According to r2SCAN, Sn3CuPt3Hf3CaSb (space group R3m, #160) has a calculated band gap of 0.37 eV.

At the r2SCAN with HSE06 band edges level, an O self-interstitial (O_i) in NaCa2Si3O9H (space group P-1, #2) (in the growth that favours it most) shows a formation energy with Fermi level in mid gap of 2.47 eV.

At the r2SCAN+U and HSE06 level, In3MnO6 (space group R-3, #148) shows a static dielectric constant of 12.4.

At the r2SCAN level, PdPtSrO6 (space group P312, #149) shows a density of states within about 0.2 eV of the Fermi level of 1.045 states/eV per atom.

At the r2SCAN shifted to the HSE06 gap level, USr3N4 (space group P2/c, #13) shows a refractive index at 589 nm (at 10° from a) of 2.57, a refractive index at 589 nm (along b) of 2.65 and a refractive index at 589 nm (nearly perpendicular to the ab plane) of 2.71.

At the r2SCAN level, AgMg14Sc (space group P4/mmm, #123) shows an interband ε2 (3 eV) of 5.0 and an interband ε2 (5 eV) of 0.98.

According to SOGGA, AlHf2Si2 (space group C2/m, #12) has a volume of 16.3 Å³ per atom.

At the r2SCAN level, Hf7AsO16 (space group P1, #1) shows a formation energy of -3.43 eV per atom.